DFT results

Crystal; Symmetry; Theory; Result
CuBS2; I-42d; SevenNet-0+D3(BJ) (machine-learned potential); unit cell volume (16 atoms) 219.8 Å³
ordered CuInTe0.5S1.5; C2; DFT-r2SCAN; "unit cell volume 371.8 Å³; number of atoms in the cell 16"
Al2GaZr; Fmmm; MACE-MPA-0 (machine-learned potential); "unit cell volume 275.8 Å³; number of formula units Z 4"
IrFeV4Ta2; Pm; DFT-r2SCAN; "unit cell volume 113.5 Å³; number of atoms in the cell 8"